Formula; Space group; Method; Result
Rb2AgBrF8; Immm; r2SCAN meta-GGA; "average Rb Bader charge 0.93 e; average Ag Bader charge 1.52 e; average Br Bader charge 1.53 e; average F Bader charge -0.61 e"
SnPdSe2; Pmn2_1; r2SCAN meta-GGA; "average Pd Bader charge -0.03 e; average Sn Bader charge 1.02 e; average Se Bader charge -0.49 e"